formula; symmetry; theory; 3d orbital population per Mn atom (occupied states); manganese 3d band centre (filled states only, Fermi level at zero) [eV]; 3d orbital population per Co atom (occupied states); cobalt 3d band centre (filled states only, Fermi level at zero) [eV]; 3p orbital population per P atom (occupied states); phosphorus 3p band centre (filled states only, Fermi level at zero) [eV]
MnCo₃P₄; Pm, #6; r2SCAN; 6.1; -2.43; 8.0; -2.64; 3.5; -5.35